[r2SCAN] Y3Pd7Ge4 (C2/m): hyperbolic spectral bandwidth Δ(ħω) = 0.00 eV, average interband ε₂ between 800 and 2500 nm = 40
[r2SCAN] Y2Pt4AlSi3 (P-4m2): hyperbolic spectral bandwidth Δ(ħω) = 0.00 eV, average interband ε₂ between 800 and 2500 nm = 28
[r2SCAN] Zr7In3 (C2/m): hyperbolic spectral bandwidth Δ(ħω) = 0.00 eV, average interband ε₂ between 800 and 2500 nm = 45
[r2SCAN] SrPd2Sn2 (C2/m): hyperbolic spectral bandwidth Δ(ħω) = 0.00 eV, average interband ε₂ between 800 and 2500 nm = 23
[r2SCAN] Ca2B5 (C2/c): hyperbolic spectral bandwidth Δ(ħω) = 0.07 eV, average interband ε₂ between 800 and 2500 nm = 12
[r2SCAN] Mg2Al3Sn (R-3m): hyperbolic spectral bandwidth Δ(ħω) = 0.00 eV, average interband ε₂ between 800 and 2500 nm = 66
[r2SCAN] La2ScHfP4 (P2/m): hyperbolic spectral bandwidth Δ(ħω) = 0.00 eV, average interband ε₂ between 800 and 2500 nm = 2.7
[r2SCAN] Zr3RuCu2 (P4/mmm): hyperbolic spectral bandwidth Δ(ħω) = 0.00 eV, average interband ε₂ between 800 and 2500 nm = 38
[r2SCAN] YMg3Pt (P21/m): hyperbolic spectral bandwidth Δ(ħω) = 0.00 eV, average interband ε₂ between 800 and 2500 nm = 45
[r2SCAN] Pd4AuB (C2/c): hyperbolic spectral bandwidth Δ(ħω) = 0.00 eV, average interband ε₂ between 800 and 2500 nm = 35
[r2SCAN] Ni5Zn3 (Cmmm): hyperbolic spectral bandwidth Δ(ħω) = 0.00 eV, average interband ε₂ between 800 and 2500 nm = 52